Calculated properties

[r2SCAN] Sr2Ga5Al3 [Ibam]: plasma frequency ω_p = 4.18 eV, square root of the mean-square Fermi velocity = 8.00 ×10⁵ m/s, product of resistivity and mean free path = 24.0 ×10⁻¹⁶ Ω m², minimum plasma frequency = 2.36 eV, ω_p,max = 4.94 eV, product of bulk resistivity and mean free path (ρ_0λ) along the optimal axis = 17.7 ×10⁻¹⁶ Ω m²
[r2SCAN] Hf3Zr3MnSb2 [P-62m]: plasma frequency ω_p = 2.08 eV, square root of the mean-square Fermi velocity = 2.90 ×10⁵ m/s, product of resistivity and mean free path = 34.9 ×10⁻¹⁶ Ω m², minimum plasma frequency = 0.95 eV, ω_p,max = 3.34 eV, product of bulk resistivity and mean free path (ρ_0λ) along the optimal axis = 13.7 ×10⁻¹⁶ Ω m²